Simulation summary

Within r²SCAN+rVV10 with HSE06 band edges, a Nb atom occupying a Mo lattice site in Cu2MoSe4 in P-42m, no. 111 is found to have a transition level above valence band (0/-1) of 0.13 eV and a transition level below conduction band (0/-1) of 1.22 eV.
A Si atom occupying an Al lattice site in chalcopyrite Ga0.5Al0.5P was studied in r²SCAN with HSE06 band edges, where its transition level above valence band (+1/0) equals 2.24 eV and its transition level below conduction band (+1/0) equals 0.05 eV.
A Ca vacancy in Ca3SbBO3 in P63/mmc, no. 194 (Wyckoff 4f, x = 1/3, y = 2/3, z = 0.61) was studied in DD-RSH-CAM (remark: further charges may be stable), where its transition level above valence band (-1/-2) equals 1.05 eV and its transition level below conduction band (-1/-2) equals 2.39 eV.
Sn on Cd's site in Ag2CdSnS4 in I-42m was studied in r²SCAN+rVV10 with HSE06 band edges (remark: further charges may be stable), where its transition level above valence band (+2/0) equals 0.62 eV and its transition level below conduction band (+2/0) equals 0.69 eV.
An As atom occupying a Ge lattice site in rutile germanium(IV) oxide in P42/mnm, no. 136 was studied in hybrid DFT (HSE06), where its transition level above valence band (+1/-1) equals 3.61 eV and its transition level below conduction band (+1/-1) equals 0.13 eV.
Ca on Hf's site next to In on Hf's site in monoclinic HfO2 in P21/c was studied in DFT (r2SCAN) (remark: the host may rearrange around Ca_Hf–In_Hf(0); the host may rearrange around Ca_Hf–In_Hf(-1)), where its transition level above valence band (0/-1) equals 0.28 eV.
An O atom occupying a P lattice site in CdAsP in I212121, no. 24 was studied in hybrid DFT (HSE06), where its transition level above valence band (+1/0) equals 1.13 eV and its transition level below conduction band (+1/0) equals 0.01 eV.
A K atom occupying a Ba lattice site in BaW2TeO9 in P21, no. 4 was studied in hybrid DFT (HSE06), where its transition level above valence band (+1/-1) equals 0.95 eV and its transition level below conduction band (+1/-1) equals 3.66 eV.
Within DD-RSH-CAM, an O vacancy in K6Si2O7 in P21/c, no. 14 (4e (0.43, 0.66, 0.63)) (remark: further charges may be stable) is found to have a transition level above valence band (+2/0) of 5.04 eV and a transition level below conduction band (+2/0) of 2.89 eV.
Within r²SCAN with HSE06 band edges, a Si vacancy in ordered Ge0.3125Si0.6875 in Cm, no. 8 (position 2a, x/a = 1.0, y/b = 0, z/c = 0.5) is found to have a transition level above valence band (0/-1) of 0.58 eV, a transition level below conduction band (0/-1) of 0.47 eV, a transition level above valence band (-1/-2) of 0.92 eV and a transition level below conduction band (-1/-2) of 0.13 eV.
Within DD-RSH-CAM, an O vacancy in RbLuO2 in R-3m, no. 166 (remark: further charges may be stable) is found to have a transition level above valence band (+2/+1) of 3.52 eV, a transition level below conduction band (+2/+1) of 3.19 eV, a transition level above valence band (+1/0) of 4.99 eV and a transition level below conduction band (+1/0) of 1.71 eV.
Within DD-RSH-CAM, an O vacancy in Li4Ta3NbO12 in R3, no. 146 (site multiplicity 9, Wyckoff letter b, coordinates 0.05, 0.34, 0.61) (remark: further charges may be stable) is found to have a transition level above valence band (+2/+1) of 4.85 eV, a transition level below conduction band (+2/+1) of 1.49 eV and a transition level above valence band (+1/0) of 5.35 eV.
The vacancy-F pair (V_Ti–F_O) in anatase titanium(IV) oxide was studied in DFT (r2SCAN) (remark: the host may rearrange around F_O–v_Ti(+2); the host may rearrange around F_O–v_Ti(+1)), where its transition level above valence band (+2/+1) equals 0.20 eV.
A vanadium-on-Cd antisite defect in brannerite cadmium metavanadate was studied in DD-RSH-CAM, where its transition level above valence band (+3/+2) equals 1.40 eV, its transition level below conduction band (+3/+2) equals 3.28 eV, its transition level above valence band (+2/+1) equals 1.41 eV, its transition level below conduction band (+2/+1) equals 3.28 eV, its transition level above valence band (+1/0) equals 3.07 eV and its transition level below conduction band (+1/0) equals 1.62 eV.
A Cu vacancy in Tb3CuSiSe7 in P63, no. 173 was studied in r²SCAN with HSE06 band edges (remark: further charges may be stable; 4f levels left out), where its transition level above valence band (0/-1) equals 0.25 eV and its transition level below conduction band (0/-1) equals 2.10 eV.
F on O's site in SrZn2(AsO4)2 in P21/c (site 4e at 0.42 0.21 0.57) was studied in r²SCAN with HSE06 band edges, where its transition level above valence band (+1/-1) equals 3.26 eV and its transition level below conduction band (+1/-1) equals 1.81 eV.
Within hybrid DFT (HSE06), a native Sr interstitial in Sr2VN3 in C2/c, no. 15 (remark: further charges may be stable) is found to have a transition level above valence band (+2/+1) of 2.03 eV and a transition level below conduction band (+2/+1) of 0.51 eV.
Within hybrid DFT (HSE06), a Sb atom occupying a Sn lattice site in Zn2SnSe4 in I-4, no. 82 is found to have a transition level above valence band (+1/0) of 1.21 eV, a transition level below conduction band (+1/0) of 0.56 eV, a transition level above valence band (0/-1) of 1.57 eV and a transition level below conduction band (0/-1) of 0.20 eV.
A H interstitial in Zn3BeS4 in I-42m, no. 121 was studied in DD-RSH-CAM, where its transition level above valence band (+1/-1) equals 2.60 eV and its transition level below conduction band (+1/-1) equals 2.08 eV.
Within r²SCAN with HSE06 band edges, an O vacancy in strontium tellurate (SrTeO4) in Pbcn, no. 60 (on the 8d position, fractional coordinates 0.21, 0.33, 0.13) (remark: further charges may be stable) is found to have a transition level above valence band (+2/+1) of 1.48 eV, a transition level below conduction band (+2/+1) of 2.84 eV, a transition level above valence band (+1/0) of 1.70 eV and a transition level below conduction band (+1/0) of 2.62 eV.
Within hybrid DFT (HSE06), a Ba atom occupying a Cs lattice site in CsNa8B21O36 in I-4, no. 82 is found to have a transition level above valence band (+1/0) of 5.47 eV, a transition level below conduction band (+1/0) of 1.09 eV, a transition level above valence band (0/-1) of 6.38 eV and a transition level below conduction band (0/-1) of 0.17 eV.
A native As interstitial in As2SO6 in P21212, no. 18 was studied in r²SCAN+rVV10 with HSE06 band edges (remark: further charges may be stable), where its transition level above valence band (0/-1) equals 3.17 eV, its transition level below conduction band (0/-1) equals 2.63 eV, its transition level above valence band (-1/-2) equals 3.43 eV, its transition level below conduction band (-1/-2) equals 2.36 eV, its transition level above valence band (-2/-3) equals 4.85 eV and its transition level below conduction band (-2/-3) equals 0.95 eV.
Within hybrid DFT (HSE06), a Si atom occupying an Al lattice site in Cu2Al2Te3S in C2, no. 5 is found to have a transition level above valence band (+1/0) of 1.36 eV, a transition level below conduction band (+1/0) of 0.70 eV, a transition level above valence band (0/-1) of 1.45 eV and a transition level below conduction band (0/-1) of 0.61 eV.
Within r²SCAN+rVV10 with HSE06 band edges, a Mg atom occupying a Sc lattice site in ScAsS3 in Pnma, no. 62 is found to have a transition level above valence band (+1/-1) of 0.43 eV and a transition level below conduction band (+1/-1) of 1.16 eV.
Within DD-RSH-CAM, a S vacancy in bismuth oxysulphide (Bi2O2S) in Pnnm, no. 58 (remark: further charges may be stable) is found to have a transition level above valence band (+2/+1) of 1.58 eV, a transition level below conduction band (+2/+1) of 0.00 eV, a transition level above valence band (+1/0) of 1.58 eV and a transition level below conduction band (+1/0) of 0.00 eV.
Within hybrid DFT (HSE06), V on Zn's site in Ba3SrZn2W2O12 in R3m (site 3a at 0 0 0.12) (remark: further charges may be stable) is found to have a transition level above valence band (+3/+2) of 2.12 eV, a transition level below conduction band (+3/+2) of 2.36 eV, a transition level above valence band (+2/+1) of 2.62 eV, a transition level below conduction band (+2/+1) of 1.87 eV, a transition level above valence band (+1/0) of 3.44 eV and a transition level below conduction band (+1/0) of 1.04 eV.
Within hybrid DFT (HSE06), a Si atom occupying a Zr lattice site in t-zirconium(IV) oxide is found to have a transition level above valence band (+4/+3) of 1.30 eV and a transition level below conduction band (+4/+3) of 4.41 eV.
Within r²SCAN with HSE06 band edges, a Cl atom occupying a C lattice site in 3C-carborundum (remark: further charges may be stable) is found to have a transition level above valence band (+3/+2) of 1.45 eV, a transition level below conduction band (+3/+2) of 0.78 eV, a transition level above valence band (+2/+1) of 1.80 eV, a transition level below conduction band (+2/+1) of 0.43 eV and a transition level below conduction band (+1/0) of 0.04 eV.
Within r²SCAN+rVV10 with HSE06 band edges, an As atom occupying a S lattice site in barium hexathiodiphosphate(IV) (Ba2P2S6) in P21/c, no. 14 (4e (0.31, 0.53, 0.25)) is found to have a transition level above valence band (0/-1) of 1.94 eV and a transition level below conduction band (0/-1) of 2.36 eV.
A Mn atom occupying an In lattice site in RbIn5S8 in C2/m, no. 12 (4i position, fractional coordinates 0.15, 0, 0.42) was studied in r²SCAN with HSE06 band edges, where its transition level above valence band (+3/+1) equals 0.62 eV, its transition level below conduction band (+3/+1) equals 1.71 eV, its transition level above valence band (+1/0) equals 0.89 eV, its transition level below conduction band (+1/0) equals 1.45 eV, its transition level above valence band (0/-1) equals 1.30 eV and its transition level below conduction band (0/-1) equals 1.03 eV.
Interstitial Al in YAG (Y3Al5O12) in Ia-3d was studied in hybrid DFT (HSE06) (remark: further charges may be stable), where its transition level above valence band (+3/+2) equals 5.12 eV, its transition level below conduction band (+3/+2) equals 1.19 eV, its transition level above valence band (+2/+1) equals 5.27 eV and its transition level below conduction band (+2/+1) equals 1.04 eV.
Within hybrid DFT (HSE06), the vacancy-S pair (V_Si–S_Si) in diamond cubic elemental silicon (remark: at or just beyond a band edge in HSE06) is found to have a transition level above valence band (+2/+1) of -0.01 eV and a transition level below conduction band (+2/+1) of 1.15 eV.